First-principles data

PBEsol+DMFT run on Ti4WC4 (I4/m) finished: electronic specific-heat coefficient γ = 8.694 mJ/(mol K²)
PBEsol+DMFT run on Rh3NiGa2 (P-3m1), -1% uniaxial strain along [1-100] finished: electronic specific-heat coefficient γ = 27.138 mJ/(mol K²)
PBEsol+DMFT run on Co4Ir2Ni3 (C2/m) finished: electronic specific-heat coefficient γ = 79.758 mJ/(mol K²)
PBEsol+DMFT run on LuNiGa (P-6m2) finished: electronic specific-heat coefficient γ = 5.322 mJ/(mol K²)
PBEsol+DMFT run on Rh2Al3 (I4/mmm) finished: electronic specific-heat coefficient γ = 7.155 mJ/(mol K²)
PBEsol+DMFT run on BaRu2GeP (I4mm) finished: electronic specific-heat coefficient γ = 5.490 mJ/(mol K²)
PBEsol+DMFT run on LaCoSb2(100) surface (P4/nmm), 10.9 Å film finished: electronic specific-heat coefficient γ = 17.056 mJ/(mol K²)
PBEsol+DMFT run on Mo2GaC MAX phase (P63/mmc) finished: electronic specific-heat coefficient γ = 5.848 mJ/(mol K²)
PBEsol+DMFT run on PtNi6Cu (P4/mmm) finished: electronic specific-heat coefficient γ = 107.20 mJ/(mol K²)
PBEsol+DMFT run on VCuGa2 (P4/mmm) finished: electronic specific-heat coefficient γ = 3.796 mJ/(mol K²)
PBEsol+DMFT run on Ta2NbW3 (R-3m) finished: electronic specific-heat coefficient γ = 7.590 mJ/(mol K²)
PBEsol+DMFT run on NiCu2Sn (Amm2), on the lattice of AgCu2Sn finished: electronic specific-heat coefficient γ = 7.152 mJ/(mol K²)